Calculated properties

r2SCAN with HSE06 band edges run on GeO6Se2 (space group P2_1/c), Sb_Ge finished: no-phonon line energy for hole trapping by the defect in charge state -1 = 3.63 eV, E_rel (h⁺ capture at q = -1) = 1.51 eV, mean phonon energy of the q → q + 1 hole-capture transition with q = -1 = 48 meV, classical nonradiative hole-trapping barrier (defect charge -1 before capture) = 0.74 eV, photoluminescence peak energy for radiative recombination of a valence-band hole with the defect in charge state -1 = 2.12 eV, emission FWHM at room temperature for hole capture in charge state -1 = 0.74 eV
r2SCAN with HSE06 band edges run on AgGaS5Zn3 (space group P1), Pm_Ag, 1a (0, 0, 0) (remark: further charges may be stable) finished: no-phonon line energy for hole trapping by the defect in charge state +1 = 2.23 eV, E_rel (h⁺ capture at q = +1) = 0.25 eV, mean phonon energy of the q → q + 1 hole-capture transition with q = +1 = 28 meV, S (Huang–Rhys, lower bound) for h⁺ capture at q = +1 = 8.6, classical nonradiative hole-trapping barrier (defect charge +1 before capture) = 4.03 eV, photoluminescence peak energy for radiative recombination of a valence-band hole with the defect in charge state +1 = 1.99 eV
r2SCAN+rVV10 with HSE06 band edges run on HgSe3Zn2 (space group Cc), Se_i finished: 0–0 transition energy for electron capture starting from charge state +1 = 1.06 eV, Franck–Condon relaxation energy on electron trapping by the +1 charge state = 0.26 eV, mean energy of the phonons coupled to electron capture by a center of charge +1 = 23 meV, lower-bound estimate of the Huang–Rhys parameter S for electron trapping in charge state +1 = 11.1, classical barrier height Eb for radiationless electron capture at defect charge +1 = 0.63 eV, emission maximum assuming radiative electron capture by a center of charge +1 = 0.80 eV
r2SCAN with HSE06 band edges run on ferroelectric orthorhombic zirconia, Co_Zr finished: 0–0 transition energy for electron capture starting from charge state -1 = 3.20 eV, Franck–Condon relaxation energy on electron trapping by the -1 charge state = 1.10 eV, mean energy of the phonons coupled to electron capture by a center of charge -1 = 64 meV, lower-bound estimate of the Huang–Rhys parameter S for electron trapping in charge state -1 = 17.3, classical barrier height Eb for radiationless electron capture at defect charge -1 = 1.00 eV, emission maximum assuming radiative electron capture by a center of charge -1 = 2.10 eV
r2SCAN with HSE06 band edges run on Ba2O5Y2 (space group C2/m), Ba_Y (remark: further charges may be stable) finished: 0–0 transition energy for electron capture starting from charge state 0 = 3.03 eV, Franck–Condon relaxation energy on electron trapping by the 0 charge state = 1.05 eV, mean energy of the phonons coupled to electron capture by a center of charge 0 = 47 meV, lower-bound estimate of the Huang–Rhys parameter S for electron trapping in charge state 0 = 22.3, classical barrier height Eb for radiationless electron capture at defect charge 0 = 0.93 eV, emission maximum assuming radiative electron capture by a center of charge 0 = 1.98 eV
r2SCAN with HSE06 band edges run on BaMg3(CO3)4 (space group R32), O vacancy, site 18f at 0.01 0.22 0.2 (remark: further charges may be stable) finished: 0–0 transition energy for electron capture starting from charge state +2 = 3.93 eV, classical barrier height Eb for radiationless electron capture at defect charge +2 = 0.08 eV
r2SCAN+rVV10 with HSE06 band edges run on I4Re6Se7 (space group R3c), V_Se, site multiplicity 18, Wyckoff letter b, coordinates 0.07, 0.37, 0.17 finished: no-phonon line energy for hole trapping by the defect in charge state -1 = 2.14 eV, E_rel (h⁺ capture at q = -1) = 0.06 eV, photoluminescence peak energy for radiative recombination of a valence-band hole with the defect in charge state -1 = 2.08 eV, emission FWHM at room temperature for hole capture in charge state -1 = 0.13 eV
r2SCAN with HSE06 band edges run on sodium silicide (NaSi) (space group C2/c), Ga_Si, crystallographic site 8f, atomic coordinates (0.06, 0.2, 0.69) finished: 0–0 transition energy for electron capture starting from charge state 0 = 0.99 eV, Franck–Condon relaxation energy on electron trapping by the 0 charge state = 0.39 eV, mean energy of the phonons coupled to electron capture by a center of charge 0 = 23 meV, lower-bound estimate of the Huang–Rhys parameter S for electron trapping in charge state 0 = 17.0, classical barrier height Eb for radiationless electron capture at defect charge 0 = 0.23 eV, emission maximum assuming radiative electron capture by a center of charge 0 = 0.60 eV
r2SCAN with HSE06 band edges run on Cs3LiTi7O16 (space group P1), interstitial O finished: 0–0 transition energy for electron capture starting from charge state +1 = 3.07 eV, Franck–Condon relaxation energy on electron trapping by the +1 charge state = 1.47 eV, emission maximum assuming radiative electron capture by a center of charge +1 = 1.61 eV, emission FWHM at room temperature for electron capture in charge state +1 = 0.88 eV
r2SCAN with HSE06 band edges run on Cu6Se8SnW (space group F-43m), Mg_Cu (remark: further charges may be stable) finished: no-phonon line energy for hole trapping by the defect in charge state 0 = 0.85 eV, E_rel (h⁺ capture at q = 0) = 0.10 eV, photoluminescence peak energy for radiative recombination of a valence-band hole with the defect in charge state 0 = 0.74 eV, emission FWHM at room temperature for hole capture in charge state 0 = 0.17 eV
r2SCAN with HSE06 band edges run on Ca6K2O15Si4 (space group P2/c), O_i finished: 0–0 transition energy for electron capture starting from charge state 0 = 3.76 eV, Franck–Condon relaxation energy on electron trapping by the 0 charge state = 4.25 eV
r2SCAN with HSE06 band edges run on zinc oxide (ZnO) (space group P6_3mc), N_O, 2b position, fractional coordinates 1/3, 2/3, 0.96 (remark: further charges may be stable) finished: no-phonon line energy for hole trapping by the defect in charge state -1 = 1.65 eV, E_rel (h⁺ capture at q = -1) = 0.40 eV, mean phonon energy of the q → q + 1 hole-capture transition with q = -1 = 52 meV, S (Huang–Rhys, lower bound) for h⁺ capture at q = -1 = 7.7, classical nonradiative hole-trapping barrier (defect charge -1 before capture) = 0.98 eV, photoluminescence peak energy for radiative recombination of a valence-band hole with the defect in charge state -1 = 1.25 eV
r2SCAN with HSE06 band edges run on Ga3O14SbSi2Sr3 (space group P321), Li_Sr (remark: further charges may be stable) finished: 0–0 transition energy for electron capture starting from charge state 0 = 3.57 eV, Franck–Condon relaxation energy on electron trapping by the 0 charge state = 1.42 eV, mean energy of the phonons coupled to electron capture by a center of charge 0 = 71 meV, lower-bound estimate of the Huang–Rhys parameter S for electron trapping in charge state 0 = 20.0, classical barrier height Eb for radiationless electron capture at defect charge 0 = 0.81 eV, emission maximum assuming radiative electron capture by a center of charge 0 = 2.14 eV
r2SCAN with HSE06 band edges run on Lu3Ga5O12 (space group Ia-3d), N on O's site finished: 0–0 transition energy for electron capture starting from charge state 0 = 2.78 eV, Franck–Condon relaxation energy on electron trapping by the 0 charge state = 1.19 eV, mean energy of the phonons coupled to electron capture by a center of charge 0 = 52 meV, lower-bound estimate of the Huang–Rhys parameter S for electron trapping in charge state 0 = 22.9, classical barrier height Eb for radiationless electron capture at defect charge 0 = 0.53 eV, emission maximum assuming radiative electron capture by a center of charge 0 = 1.59 eV
r2SCAN+rVV10 with HSE06 band edges run on GdFeO3-type barium zirconium sulfide, Zr-site vanadium finished: 0–0 transition energy for electron capture starting from charge state +1 = 0.95 eV, Franck–Condon relaxation energy on electron trapping by the +1 charge state = 0.57 eV, mean energy of the phonons coupled to electron capture by a center of charge +1 = 32 meV, lower-bound estimate of the Huang–Rhys parameter S for electron trapping in charge state +1 = 17.9, classical barrier height Eb for radiationless electron capture at defect charge +1 = 0.06 eV
r2SCAN+rVV10 with HSE06 band edges run on Mo2SeS3 (space group P3m1), Ni on Mo's site, site 1b at 1/3 2/3 0.49 finished: no-phonon line energy for hole trapping by the defect in charge state -1 = 0.72 eV, E_rel (h⁺ capture at q = -1) = 0.08 eV, photoluminescence peak energy for radiative recombination of a valence-band hole with the defect in charge state -1 = 0.64 eV, emission FWHM at room temperature for hole capture in charge state -1 = 0.15 eV
r2SCAN with HSE06 band edges run on As3SbSi2Zn2 (space group C2), Tb_Zn finished: no-phonon line energy for hole trapping by the defect in charge state 0 = 1.16 eV, E_rel (h⁺ capture at q = 0) = 0.29 eV, mean phonon energy of the q → q + 1 hole-capture transition with q = 0 = 29 meV, S (Huang–Rhys, lower bound) for h⁺ capture at q = 0 = 9.9, classical nonradiative hole-trapping barrier (defect charge 0 before capture) = 0.66 eV, photoluminescence peak energy for radiative recombination of a valence-band hole with the defect in charge state 0 = 0.87 eV
r2SCAN with HSE06 band edges run on Mg3O4Zn (space group Pmmm), V_Mg, 1a (0, 0, 0) (remark: further charges may be stable) finished: 0–0 transition energy for electron capture starting from charge state -1 = 3.86 eV, Franck–Condon relaxation energy on electron trapping by the -1 charge state = 1.08 eV, mean energy of the phonons coupled to electron capture by a center of charge -1 = 64 meV, lower-bound estimate of the Huang–Rhys parameter S for electron trapping in charge state -1 = 16.9, classical barrier height Eb for radiationless electron capture at defect charge -1 = 1.79 eV, emission maximum assuming radiative electron capture by a center of charge -1 = 2.78 eV
r2SCAN with HSE06 band edges run on HKNa2O2 (space group I4mm), V_H (remark: further charges may be stable) finished: 0–0 transition energy for electron capture starting from charge state 0 = 2.09 eV, Franck–Condon relaxation energy on electron trapping by the 0 charge state = 1.11 eV, mean energy of the phonons coupled to electron capture by a center of charge 0 = 39 meV, lower-bound estimate of the Huang–Rhys parameter S for electron trapping in charge state 0 = 28.4, classical barrier height Eb for radiationless electron capture at defect charge 0 = 0.22 eV, emission maximum assuming radiative electron capture by a center of charge 0 = 0.98 eV
r2SCAN with HSE06 band edges run on Sm(IO3)3 (space group P21/c), Mg on Sm's site (remark: further charges may be stable) finished: 0–0 transition energy for electron capture starting from charge state 0 = 3.66 eV, Franck–Condon relaxation energy on electron trapping by the 0 charge state = 1.34 eV, mean energy of the phonons coupled to electron capture by a center of charge 0 = 46 meV, lower-bound estimate of the Huang–Rhys parameter S for electron trapping in charge state 0 = 29.1, classical barrier height Eb for radiationless electron capture at defect charge 0 = 1.00 eV, emission maximum assuming radiative electron capture by a center of charge 0 = 2.32 eV
r2SCAN with HSE06 band edges run on Ba2MgC6O6N6 (space group R-3), S on N's site (remark: further charges may be stable) finished: no-phonon line energy for hole trapping by the defect in charge state 0 = 3.95 eV, E_rel (h⁺ capture at q = 0) = 0.71 eV, mean phonon energy of the q → q + 1 hole-capture transition with q = 0 = 106 meV, S (Huang–Rhys, lower bound) for h⁺ capture at q = 0 = 6.7, classical nonradiative hole-trapping barrier (defect charge 0 before capture) = 3.69 eV, photoluminescence peak energy for radiative recombination of a valence-band hole with the defect in charge state 0 = 3.24 eV
r2SCAN with HSE06 band edges run on aluminum tantalate (AlTaO4) (space group C2/m), Cl_O, lattice site 4i, frac. coords [0.14, 0, 0.03] (remark: further charges may be stable) finished: no-phonon line energy for hole trapping by the defect in charge state 0 = 4.80 eV, E_rel (h⁺ capture at q = 0) = 0.72 eV, mean phonon energy of the q → q + 1 hole-capture transition with q = 0 = 94 meV, classical nonradiative hole-trapping barrier (defect charge 0 before capture) = 5.74 eV, photoluminescence peak energy for radiative recombination of a valence-band hole with the defect in charge state 0 = 4.07 eV, emission FWHM at room temperature for hole capture in charge state 0 = 0.63 eV
r2SCAN+rVV10 with HSE06 band edges run on 2H-MoS2 (space group P63/mmc), Si on Mo's site finished: no-phonon line energy for hole trapping by the defect in charge state -2 = 0.81 eV, E_rel (h⁺ capture at q = -2) = 0.03 eV, photoluminescence peak energy for radiative recombination of a valence-band hole with the defect in charge state -2 = 0.78 eV, emission FWHM at room temperature for hole capture in charge state -2 = 0.10 eV
r2SCAN with HSE06 band edges run on CaF4Zn (space group I4_1/a), Zn_Ca (remark: further charges may be stable) finished: 0–0 transition energy for electron capture starting from charge state +1 = 5.86 eV, Franck–Condon relaxation energy on electron trapping by the +1 charge state = 2.75 eV, mean energy of the phonons coupled to electron capture by a center of charge +1 = 48 meV, lower-bound estimate of the Huang–Rhys parameter S for electron trapping in charge state +1 = 57.2, classical barrier height Eb for radiationless electron capture at defect charge +1 = 0.88 eV, emission maximum assuming radiative electron capture by a center of charge +1 = 3.11 eV
HSE06 run on rhombohedral barium titanate, Cu_Ba finished: no-phonon line energy for hole trapping by the defect in charge state -1 = 2.61 eV, E_rel (h⁺ capture at q = -1) = 1.74 eV, mean phonon energy of the q → q + 1 hole-capture transition with q = -1 = 39 meV, classical nonradiative hole-trapping barrier (defect charge -1 before capture) = 0.11 eV, photoluminescence peak energy for radiative recombination of a valence-band hole with the defect in charge state -1 = 0.87 eV, emission FWHM at room temperature for hole capture in charge state -1 = 0.77 eV
r2SCAN with HSE06 band edges run on BRbS3 (space group P2_1/c), V_B (remark: further charges may be stable) finished: 0–0 transition energy for electron capture starting from charge state 0 = 2.44 eV, Franck–Condon relaxation energy on electron trapping by the 0 charge state = 0.71 eV, mean energy of the phonons coupled to electron capture by a center of charge 0 = 40 meV, lower-bound estimate of the Huang–Rhys parameter S for electron trapping in charge state 0 = 17.5, classical barrier height Eb for radiationless electron capture at defect charge 0 = 1.06 eV, emission maximum assuming radiative electron capture by a center of charge 0 = 1.73 eV
r2SCAN with HSE06 band edges run on NaErS2 (space group R-3m), Na on Er's site finished: 0–0 transition energy for electron capture starting from charge state -1 = 2.40 eV, Franck–Condon relaxation energy on electron trapping by the -1 charge state = 0.49 eV, mean energy of the phonons coupled to electron capture by a center of charge -1 = 25 meV, lower-bound estimate of the Huang–Rhys parameter S for electron trapping in charge state -1 = 19.2, classical barrier height Eb for radiationless electron capture at defect charge -1 = 1.88 eV, emission maximum assuming radiative electron capture by a center of charge -1 = 1.92 eV
r2SCAN with HSE06 band edges run on HO8P2RbZn2 (space group P-1), Rb_i (remark: further charges may be stable) finished: no-phonon line energy for hole trapping by the defect in charge state 0 = 4.85 eV, E_rel (h⁺ capture at q = 0) = 2.88 eV, mean phonon energy of the q → q + 1 hole-capture transition with q = 0 = 38 meV, classical nonradiative hole-trapping barrier (defect charge 0 before capture) = 0.33 eV, photoluminescence peak energy for radiative recombination of a valence-band hole with the defect in charge state 0 = 1.96 eV, emission FWHM at room temperature for hole capture in charge state 0 = 0.99 eV
HSE06 run on dicalcium aluminate (Ca2Al2O5) (space group Ima2), V_O, Wyckoff site 8c, atomic coordinates 0.01, 0.75, 0.24 (remark: further charges may be stable) finished: no-phonon line energy for hole trapping by the defect in charge state +1 = 3.02 eV, E_rel (h⁺ capture at q = +1) = 1.43 eV, mean phonon energy of the q → q + 1 hole-capture transition with q = +1 = 67 meV, S (Huang–Rhys, lower bound) for h⁺ capture at q = +1 = 21.4, classical nonradiative hole-trapping barrier (defect charge +1 before capture) = 0.44 eV, photoluminescence peak energy for radiative recombination of a valence-band hole with the defect in charge state +1 = 1.59 eV
r2SCAN with HSE06 band edges run on N2SeZr2 (space group P6_3/mmc), Zr_i (remark: further charges may be stable) finished: 0–0 transition energy for electron capture starting from charge state +4 = 0.71 eV, Franck–Condon relaxation energy on electron trapping by the +4 charge state = 0.29 eV, mean energy of the phonons coupled to electron capture by a center of charge +4 = 50 meV, lower-bound estimate of the Huang–Rhys parameter S for electron trapping in charge state +4 = 5.9, classical barrier height Eb for radiationless electron capture at defect charge +4 = 0.15 eV, emission maximum assuming radiative electron capture by a center of charge +4 = 0.42 eV
r2SCAN with HSE06 band edges run on α-tellurium dioxide (space group P4_12_12), Cl_O finished: no-phonon line energy for hole trapping by the defect in charge state -1 = 2.82 eV, mean phonon energy of the q → q + 1 hole-capture transition with q = -1 = 46 meV, emission FWHM at room temperature for hole capture in charge state -1 = 0.54 eV
r2SCAN with HSE06 band edges run on CaO11P4 (space group Cmce), Li_Ca (remark: further charges may be stable) finished: 0–0 transition energy for electron capture starting from charge state 0 = 4.84 eV, Franck–Condon relaxation energy on electron trapping by the 0 charge state = 1.58 eV, mean energy of the phonons coupled to electron capture by a center of charge 0 = 96 meV, lower-bound estimate of the Huang–Rhys parameter S for electron trapping in charge state 0 = 16.5, classical barrier height Eb for radiationless electron capture at defect charge 0 = 1.67 eV, emission maximum assuming radiative electron capture by a center of charge 0 = 3.25 eV